First-principles data

1. POCl2F (space group P21/c): r2SCAN+rVV10 11 component of the elastic stiffness tensor in Voigt notation 19.2 GPa, 12 component of the elastic stiffness tensor in Voigt notation 7.6 GPa, 13 component of the elastic stiffness tensor in Voigt notation 2.9 GPa, 22 component of the elastic stiffness tensor in Voigt notation 16.8 GPa, 23 component of the elastic stiffness tensor in Voigt notation 9.7 GPa, 33 component of the elastic stiffness tensor in Voigt notation 18.5 GPa
2. ordered Sc$_{3}$Si$_{0.5}$Ge$_{0.5}$C (space group Fm$\bar{3}$m), +1.6% equibiaxial strain in (001): r2SCAN minimum optical phonon frequency ω$_{min}$ at the Γ point (imaginary modes negative) 74.52 cm⁻¹
3. CrRuSb6 (space group C2/m): r2SCAN+rVV10 ω$_{p}$ 1.64 eV, √⟨v_F²⟩ 2.23 ×10⁵ m/s, ρ$_{0λ}$ product 46.2 ×10⁻¹⁶ Ω m², smallest intraband plasma frequency 1.43 eV, Drude plasma energy (maximum over directions) 1.79 eV, ρλ product along the best axis 40.1 ×10⁻¹⁶ Ω m²
4. TiAu$_{3}$Zn$_{3}$ (space group R$\bar{3}$): HSE06 theoretical electronic band gap 0.00 eV
5. P42/mnm MgF2(110) on P63mc CdS(10-10): r2SCAN+rVV10 work of separation per unit area 0.79 J/m^2, minimum interfacial distance 2.29 angstrom, interface dipole 0.27 eV
6. Al4TiSnO10 (space group Amm2): HSE06 minimum optical phonon frequency ω$_{min}$ at the Γ point (imaginary modes negative) 135.4 cm⁻¹
7. ordered Cs$_{1.5}$KLi$_{0.5}$Bi (space group R$\bar{3}$m): HSE06 (remark: doubtful) hole effective mass (harmonic mean over directions) 1.568 m_0
8. Li$_{2}$LaNpF$_{8}$ (space group I$\bar{4}$): r2SCAN+U Np spin moment magnitude (with SOC) 3.38 μB, total m$_{s}$ (with SOC) 3.88 μB per formula unit